{"formula": "PbNaRbO3", "sg": "#15", "xc": "r2SCAN meta-GGA", "formation energy relative to the convex hull [meV per atom]": 31, "cohesion energy [eV/atom]": 3.58, "ρ_calc [g/cm^3]": 5.83, "energy of formation including the spin-orbit interaction [eV/atom]": -1.356}
{"formula": "cesium tetrabromomanganate(II)", "sg": "#62", "xc": "r2SCAN+U+rVV10 shifted to the HSE06 gap", "photon energy hν at the 1 per micron onset of direct absorption [eV]": 5.07, "calculated optical absorption onset relative to Eg [eV]": 0.29, "photon energy hν at the 10 per micron onset of direct absorption [eV]": 5.80, "optical absorption coefficient for vertical transitions at a wavelength of 589 nm [per μm]": 0.00, "ideal solar cell efficiency for a 0.5 μm thick absorber with direct absorption only [%]": 0.0}
{"formula": "SnMo2ZrTe8", "sg": "#10", "case": "external pressure of 4 GPa", "xc": "rev-vdW-DF2", "V/N [Å3/atom]": 25.6}
{"formula": "V2LuGdO8", "sg": "#119", "xc": "r2SCAN meta-GGA", "effective mass of electrons [m_e]": 1.20}
{"formula": "Al5Cu", "sg": "#123", "case": "(101) surface, t_film = 5.4 Å", "xc": "DFT (PBEsol)", "surface energy [J/m²]": 1.19}
{"formula": "SrGe2As2", "case": "neutral Sr vacancy in a sheet, 35-atom cell, from the pure elements", "xc": "r2SCAN meta-GGA", "E_form [eV]": 3.07}
{"formula": "CsTl3Cl6", "sg": "P21/c", "xc": "r2SCAN+rVV10", "Cs-site Vzz [×10²¹ V/m²]": -7.73, "ηQ(Cs)": 0.83, "modulus of the cesium nuclear quadrupole coupling e²Qq/h [MHz]": 0.641, "maximum cesium nuclear quadrupole resonance (NQR) frequency [MHz]": 0.127}
{"formula": "InPOTeSe2", "sg": "P1", "xc": "r2SCAN meta-GGA", "remark": "doubtful", "effective mass of electrons [m_e]": 0.85}
{"formula": "InNaGe2O6 pyroxene", "xc": "r2SCAN meta-GGA", "shortest Ge–O bond length [Å]": 1.71, "shortest In–O bond length [Å]": 2.06, "shortest Na–O bond length [Å]": 2.28}
{"formula": "Au3Pd", "sg": "#139", "xc": "r2SCAN+rVV10", "ρ_calc [g/cm^3]": 17.51, "E_hull (compound itself excluded from the hull) [meV per atom]": -2, "cohesion energy [eV/atom]": 4.06, "DOS at EF [per eV per atom]": 0.30}
{"formula": "Ca2TeF2", "sg": "#139", "xc": "r2SCAN meta-GGA", "298 K rms displacement ⟨u_c²⟩^(1/2) of calcium atoms [Å]": 0.098, "root mean square atomic displacement (Ca, ⊥ c, 298 K) [Å]": 0.095, "298 K rms displacement ⟨u_c²⟩^(1/2) of tellurium atoms [Å]": 0.103, "root mean square atomic displacement (Te, ⊥ c, 298 K) [Å]": 0.104, "298 K rms displacement ⟨u_c²⟩^(1/2) of fluorine atoms [Å]": 0.104, "root mean square atomic displacement (F, ⊥ c, 298 K) [Å]": 0.097}
{"formula": "Zn4Te3Se", "sg": "#215", "case": "F dopant on a Se site (FSe), under the most favorable growth conditions for the defect", "xc": "r2SCAN+rVV10 with HSE06 band edges", "ΔEf(q = +1) with the Fermi energy at the VBM [eV]": 0.56, "ΔEf(q = 0) with the Fermi energy at the VBM [eV]": 2.48, "ΔEf(q = -1) with the Fermi energy at the VBM [eV]": 3.31}
{"formula": "iridium ditelluride", "sg": "#164", "xc": "r2SCAN+rVV10", "dip position in the reflection spectrum [nm]": 590, "reflectivity at the dip [%]": 42}
{"formula": "CoNb2O6", "sg": "Pbcn", "xc": "r2SCAN+U", "max. phonon frequency [1/cm]": 877, "DOS-weighted average phonon frequency ωav [1/cm]": 373, "Debye temperature from the mean phonon frequency [K]": 715, "largest phonon band gap [1/cm]": 0, "zero-point energy [meV per atom]": 69.3, "cV(298 K) [J/(g K)]": 0.497}
{"formula": "orthorhombic germanium monosulfide", "sg": "#62", "case": "2D sheet, 4-layer", "xc": "DFT-LDA", "energy of cleavage [J/m²]": 0.50}
{"formula": "Y2Ni2In3", "sg": "C2/m", "xc": "r2SCAN meta-GGA", "bare plasma frequency ωpl [eV]": 3.74, "rms band velocity at the Fermi level [×10⁵ m/s]": 3.74, "ρ·λ [×10⁻¹⁶ Ω m²]": 14.6, "ωp,min [eV]": 3.47, "largest intraband plasma frequency [eV]": 3.95, "ρλ along the most favorable axis [×10⁻¹⁶ Ω m²]": 13.5}